Crystal, Space group, Theory, Result
Cd3ZnS4, P3m1, Stillinger-Weber (force field), cell volume V 187.4 Å³; number of formula units Z 1; volume per atom 23.43 Å³
cubic NiLuLiSi, F-43m, HSE06, unit-cell volume 228.5 Å³; number of formula units Z 4
monoclinic NiSrBa, P2₁/m, r2SCAN+rVV10, conventional cell volume (6 atoms) 249.2 Å³; volume per atom 41.54 Å³
Sc3Sb2, P4/nmm, r2SCAN+rVV10, unit cell volume (10 atoms) 239.3 Å³